Calculations on Y2PdAu3Ga4 (P-4m2) with PET-OMat-S (machine-learned potential) yield a bulk modulus of 94 GPa.

With r2SCAN, we obtain for Zr6P2N (C2/m) an elastic constant (C11) of 203 GPa, an elastic constant (C12) of 107 GPa, an elastic constant (C13) of 102 GPa, an elastic constant (C22) of 256 GPa, an elastic constant (C23) of 105 GPa and an elastic constant (C33) of 247 GPa.